{"compound": "monoclinic NaLiTiO₃", "space_group": "C2/c, no. 15", "method": "hybrid DFT (HSE06)", "volume per atom [Å³ per atom]": 9.6}
{"compound": "tetragonal Ba₂TiVO₆", "space_group": "I4mm, no. 107", "method": "DFT (r2SCAN)", "largest atomic magnetic moment [μB]": 0.69, "μ0M [T]": 0.00, "magnetic energy difference ΔE = E_other − EFM (lowest-energy other order) [meV per magnetic atom]": -25}
{"compound": "Y2Hf4Mo9Re3", "space_group": "P-3m1", "method": "DFT (PBE)", "E_form [eV/atom]": -0.14}
{"compound": "tetragonal RbO₂", "space_group": "I4/mmm, no. 139", "method": "DFT (r2SCAN)", "rigidity modulus [GPa]": 10, "elastic modulus [GPa]": 27}